r2SCAN+rVV10 predicts that amorphous Hf48Y26Al20Zr6 oxide (remark: a learned potential made the glass) has a harmonic heat capacity (100 K) of 0.141 J/(g K), a harmonic heat capacity (150 K) of 0.215 J/(g K), a harmonic heat capacity (200 K) of 0.273 J/(g K), a harmonic heat capacity (250 K) of 0.317 J/(g K), a harmonic heat capacity (300 K) of 0.350 J/(g K) and a harmonic heat capacity (400 K) of 0.391 J/(g K).
r2SCAN predicts that glassy Zr₈₁Co₁₉ (remark: a learned potential made the glass) has a harmonic heat capacity (100 K) of 0.213 J/(g K), a harmonic heat capacity (150 K) of 0.252 J/(g K), a harmonic heat capacity (200 K) of 0.269 J/(g K), a harmonic heat capacity (250 K) of 0.277 J/(g K), a harmonic heat capacity (300 K) of 0.282 J/(g K) and a harmonic heat capacity (400 K) of 0.287 J/(g K).
r2SCAN+rVV10 gives 61La₂O₃-39Y₂O₃ glass (mol%) (remark: a learned potential made the glass) a harmonic heat capacity (500 K) of 0.408 J/(g K) and a harmonic heat capacity (600 K) of 0.416 J/(g K).
r2SCAN+rVV10 predicts that amorphous C43Si31H26 at 2.373 g/cm³ (remark: a learned potential made the glass) has a harmonic heat capacity (100 K) of 0.173 J/(g K), a harmonic heat capacity (150 K) of 0.346 J/(g K), a harmonic heat capacity (200 K) of 0.521 J/(g K), a harmonic heat capacity (250 K) of 0.684 J/(g K), a harmonic heat capacity (300 K) of 0.827 J/(g K) and a harmonic heat capacity (400 K) of 1.05 J/(g K).
r2SCAN+rVV10 gives 74TiO₂–19HfO₂–7BaO glass (mol%) (remark: a learned potential made the glass) a harmonic heat capacity (100 K) of 0.186 J/(g K), a harmonic heat capacity (150 K) of 0.293 J/(g K), a harmonic heat capacity (200 K) of 0.378 J/(g K), a harmonic heat capacity (250 K) of 0.442 J/(g K), a harmonic heat capacity (300 K) of 0.490 J/(g K) and a harmonic heat capacity (400 K) of 0.551 J/(g K).
r2SCAN+rVV10 gives 94.7ZrO₂–5.3La₂O₃ glass (mol%) (remark: a learned potential made the glass) a harmonic heat capacity (500 K) of 0.521 J/(g K) and a harmonic heat capacity (600 K) of 0.537 J/(g K).
r2SCAN+rVV10 gives Si₂₂Se₇₈ glass (remark: a learned potential made the glass) a harmonic heat capacity (100 K) of 0.226 J/(g K), a harmonic heat capacity (150 K) of 0.274 J/(g K), a harmonic heat capacity (200 K) of 0.304 J/(g K), a harmonic heat capacity (250 K) of 0.322 J/(g K), a harmonic heat capacity (300 K) of 0.334 J/(g K) and a harmonic heat capacity (400 K) of 0.348 J/(g K).
r2SCAN+rVV10 predicts that 80.2ZrO₂–19.8Al₂O₃ glass (mol%) (remark: a learned potential made the glass) has a harmonic heat capacity (100 K) of 0.182 J/(g K), a harmonic heat capacity (150 K) of 0.297 J/(g K), a harmonic heat capacity (200 K) of 0.391 J/(g K), a harmonic heat capacity (250 K) of 0.463 J/(g K), a harmonic heat capacity (300 K) of 0.516 J/(g K) and a harmonic heat capacity (400 K) of 0.585 J/(g K).
r2SCAN+rVV10 gives Hf₀.₅Y₀.₃₉Si₀.₁₁O₁.₄₇₅N₀.₂₂ glass (remark: a learned potential made the glass) a harmonic heat capacity (500 K) of 0.389 J/(g K) and a harmonic heat capacity (600 K) of 0.402 J/(g K).
r2SCAN+rVV10 gives 41.9In₂O₃–35.3HfO₂–17.6ZnO–5.1Ga₂O₃ glass (mol%) (remark: a learned potential made the glass) a harmonic heat capacity (100 K) of 0.156 J/(g K), a harmonic heat capacity (150 K) of 0.226 J/(g K), a harmonic heat capacity (200 K) of 0.278 J/(g K), a harmonic heat capacity (250 K) of 0.317 J/(g K), a harmonic heat capacity (300 K) of 0.344 J/(g K) and a harmonic heat capacity (400 K) of 0.378 J/(g K).
r2SCAN+rVV10 predicts that 61.5Ga₂O₃–16.5In₂O₃–16.5ZnO–5.5Al₂O₃ glass (mol%) (remark: a learned potential made the glass) has a harmonic heat capacity (500 K) of 0.554 J/(g K) and a harmonic heat capacity (600 K) of 0.573 J/(g K).
r2SCAN gives glassy W₇₆B₂₄ (remark: a learned potential made the glass) a harmonic heat capacity (500 K) of 0.165 J/(g K) and a harmonic heat capacity (600 K) of 0.168 J/(g K).
r2SCAN predicts that glassy Co₇₂Ta₁₁Fe₁₀B₇ (remark: a learned potential made the glass) has a harmonic heat capacity (100 K) of 0.194 J/(g K), a harmonic heat capacity (150 K) of 0.261 J/(g K), a harmonic heat capacity (200 K) of 0.296 J/(g K), a harmonic heat capacity (250 K) of 0.316 J/(g K), a harmonic heat capacity (300 K) of 0.329 J/(g K) and a harmonic heat capacity (400 K) of 0.343 J/(g K).
r2SCAN+rVV10 predicts that 78ZnO-22SnO₂ glass (mol%) (remark: a learned potential made the glass) has a harmonic heat capacity (500 K) of 0.523 J/(g K) and a harmonic heat capacity (600 K) of 0.537 J/(g K).
r2SCAN+rVV10 predicts that Si₀.₇₈Al₀.₂₂O₀.₅₈₂N₀.₈₇₂ glass (remark: a learned potential made the glass) has a harmonic heat capacity (500 K) of 0.969 J/(g K) and a harmonic heat capacity (600 K) of 1.04 J/(g K).
r2SCAN+rVV10 gives 71.2TiO₂–14.1Nb₂O₅–8.6Bi₂O₃–6.1SiO₂ glass (mol%) (remark: a learned potential made the glass) a harmonic heat capacity (100 K) of 0.198 J/(g K), a harmonic heat capacity (150 K) of 0.305 J/(g K), a harmonic heat capacity (200 K) of 0.389 J/(g K), a harmonic heat capacity (250 K) of 0.452 J/(g K), a harmonic heat capacity (300 K) of 0.499 J/(g K) and a harmonic heat capacity (400 K) of 0.560 J/(g K).
r2SCAN+rVV10 gives 74SnO₂-26SiO₂ glass (mol%) (remark: a learned potential made the glass) a harmonic heat capacity (500 K) of 0.507 J/(g K) and a harmonic heat capacity (600 K) of 0.529 J/(g K).
r2SCAN+rVV10 predicts that As₂₈In₁₂Se₆₀ glass (remark: a learned potential made the glass) has a harmonic heat capacity (100 K) of 0.218 J/(g K), a harmonic heat capacity (150 K) of 0.257 J/(g K), a harmonic heat capacity (200 K) of 0.275 J/(g K), a harmonic heat capacity (250 K) of 0.285 J/(g K), a harmonic heat capacity (300 K) of 0.290 J/(g K) and a harmonic heat capacity (400 K) of 0.296 J/(g K).
r2SCAN+rVV10 gives Ge₂₁As₁₈Te₄₇Se₁₄ glass (remark: a learned potential made the glass) a harmonic heat capacity (100 K) of 0.188 J/(g K), a harmonic heat capacity (150 K) of 0.217 J/(g K), a harmonic heat capacity (200 K) of 0.230 J/(g K), a harmonic heat capacity (250 K) of 0.237 J/(g K), a harmonic heat capacity (300 K) of 0.240 J/(g K) and a harmonic heat capacity (400 K) of 0.245 J/(g K).
r2SCAN+rVV10 predicts that amorphous Al80B20 oxynitride with 24% N (remark: a learned potential made the glass) has a harmonic heat capacity (500 K) of 1.05 J/(g K) and a harmonic heat capacity (600 K) of 1.11 J/(g K).
r2SCAN+rVV10 predicts that amorphous Ge50As12Te38 (remark: a learned potential made the glass) has a harmonic heat capacity (500 K) of 0.262 J/(g K) and a harmonic heat capacity (600 K) of 0.263 J/(g K).
r2SCAN+rVV10 predicts that Al₀.₇₃La₀.₂₇O₀.₆₄₄N₀.₅₇₁ glass (remark: a learned potential made the glass) has a harmonic heat capacity (100 K) of 0.182 J/(g K), a harmonic heat capacity (150 K) of 0.288 J/(g K), a harmonic heat capacity (200 K) of 0.378 J/(g K), a harmonic heat capacity (250 K) of 0.451 J/(g K), a harmonic heat capacity (300 K) of 0.507 J/(g K) and a harmonic heat capacity (400 K) of 0.583 J/(g K).
r2SCAN gives glassy Fe₇₂B₂₃Al₅ (remark: a learned potential made the glass) a harmonic heat capacity (500 K) of 0.530 J/(g K) and a harmonic heat capacity (600 K) of 0.540 J/(g K).
r2SCAN+rVV10 predicts that 68SiO₂–32CaO glass (mol%) (remark: a learned potential made the glass) has a harmonic heat capacity (500 K) of 0.926 J/(g K) and a harmonic heat capacity (600 K) of 0.978 J/(g K).
r2SCAN+rVV10 predicts that As₈Se₉₂ glass (remark: a learned potential made the glass) has a harmonic heat capacity (500 K) of 0.312 J/(g K) and a harmonic heat capacity (600 K) of 0.313 J/(g K).
r2SCAN+rVV10 predicts that 82.4ZrO₂–17.6Al₂O₃ glass (mol%) (remark: a learned potential made the glass) has a harmonic heat capacity (500 K) of 0.615 J/(g K) and a harmonic heat capacity (600 K) of 0.638 J/(g K).
r2SCAN+rVV10 gives amorphous In48Sn45Ga7 oxide (remark: a learned potential made the glass) a harmonic heat capacity (100 K) of 0.161 J/(g K), a harmonic heat capacity (150 K) of 0.237 J/(g K), a harmonic heat capacity (200 K) of 0.296 J/(g K), a harmonic heat capacity (250 K) of 0.340 J/(g K), a harmonic heat capacity (300 K) of 0.371 J/(g K) and a harmonic heat capacity (400 K) of 0.411 J/(g K).
r2SCAN+rVV10 gives amorphous Si45Al41Zr14 oxide (remark: a learned potential made the glass) a harmonic heat capacity (500 K) of 0.871 J/(g K) and a harmonic heat capacity (600 K) of 0.921 J/(g K).
r2SCAN+rVV10 gives 63.5SiO₂–26TiO₂–4.2Al₂O₃–6.2ZrO₂ glass (mol%) (remark: a learned potential made the glass) a harmonic heat capacity (100 K) of 0.253 J/(g K), a harmonic heat capacity (150 K) of 0.396 J/(g K), a harmonic heat capacity (200 K) of 0.514 J/(g K), a harmonic heat capacity (250 K) of 0.610 J/(g K), a harmonic heat capacity (300 K) of 0.689 J/(g K) and a harmonic heat capacity (400 K) of 0.805 J/(g K).
r2SCAN+rVV10 predicts that B₀.₄₆Al₀.₂₈Si₀.₂₆O₀.₆₅₂N₀.₆₅₂ glass (remark: a learned potential made the glass) has a harmonic heat capacity (100 K) of 0.230 J/(g K), a harmonic heat capacity (150 K) of 0.396 J/(g K), a harmonic heat capacity (200 K) of 0.547 J/(g K), a harmonic heat capacity (250 K) of 0.680 J/(g K), a harmonic heat capacity (300 K) of 0.794 J/(g K) and a harmonic heat capacity (400 K) of 0.970 J/(g K).
r2SCAN+rVV10 gives 65HfO₂–35BaO glass (mol%) (remark: a learned potential made the glass) a harmonic heat capacity (100 K) of 0.136 J/(g K), a harmonic heat capacity (150 K) of 0.189 J/(g K), a harmonic heat capacity (200 K) of 0.228 J/(g K), a harmonic heat capacity (250 K) of 0.256 J/(g K), a harmonic heat capacity (300 K) of 0.277 J/(g K) and a harmonic heat capacity (400 K) of 0.302 J/(g K).
r2SCAN predicts that glassy Fe₅₅P₁₉Co₁₈B₈ (remark: a learned potential made the glass) has a harmonic heat capacity (100 K) of 0.241 J/(g K), a harmonic heat capacity (150 K) of 0.339 J/(g K), a harmonic heat capacity (200 K) of 0.397 J/(g K), a harmonic heat capacity (250 K) of 0.432 J/(g K), a harmonic heat capacity (300 K) of 0.454 J/(g K) and a harmonic heat capacity (400 K) of 0.479 J/(g K).